Simulation summary

| Formula | Space group | Case | Functional | Remark | Result |
|---|---|---|---|---|---|
| C2HN3 | No. 36 | for T = 600 K | r²SCAN | - | frequency at 50% cumulative lattice thermal conductivity for 100 nm grains 262 1/cm |
| AlCuGeSe4 | No. 82 | - | r²SCAN with spin–orbit coupling | The undoped crystal's own electrons and holes change the coefficient by 10 μV/K or more up to 10¹⁸ per cm³ at 900 K, and the second set's often at heavier doping and lower temperature too. Those values hang on the gap, and on giving electrons and holes the same relaxation time. r2SCAN usually makes a gap too narrow. HSE06 gives these bands a gap of 1.95 eV | intrinsic Seebeck coefficient at 600 K with DOS scattering -924 μV/K; intrinsic Seebeck coefficient at 900 K with DOS scattering -652 μV/K |